Calculated properties

| formula | symmetry | case | functional | result |
|---|---|---|---|---|
| RuPtCoNi<sub>2</sub>Al<sub>3</sub> | R3m, no. 160 | periodic 1/1 multilayer | HISS | magnetic moment 0.53 μB per atom |
| MgBeSn<sub>2</sub>As<sub>4</sub> | I-4, no. 82 | - | r2SCAN+rVV10 | mean Bader charge (Mg) 1.59 e; mean Bader charge (Be) 1.57 e; mean Bader charge (Sn) 0.82 e; mean Bader charge (As) -1.20 e |